DFT results

We ran PET-MAD, harmonic, at constant volume, on a structure that the potential relaxed and DFT didn't on NbGaO₂ in #187 and found that its MLIP harmonic CV(298 K) is 78.0 J/(mol K).

When Ti₃CN₂ in #71 is calculated with r2SCAN, harmonic, at constant volume, the harmonic heat capacity CV at 298 K (r2SCAN) is 106.8 J/(mol K).

We ran DFT-r2SCAN on La6In5Sn in Immm and found that its E above hull is 50 meV atom⁻¹, its cohesion energy is 3.90 eV/atom, its density of states at the Fermi level is 0.39 per eV per atom, its band value of the electronic specific heat coefficient is 11.2 mJ/(mol K²), its density is 6.83 g/cc and its formation energy with SOC is -0.671 eV/atom.

When NiCo₇Pt₂ in #156 (external pressure of 20 GPa) is calculated with PBEsol+DMFT, the γel is 143.3 mJ/(mol K²).